PET-OMAD-S (machine-learned potential) run on Cu2ZrP2 (#164) finished: volume of the unit cell (5 atoms) = 75.06 Å³
r2SCAN+rVV10 run on NaLi2CeBi2 (#164) finished: volume of the unit cell (6 atoms) = 151.4 Å³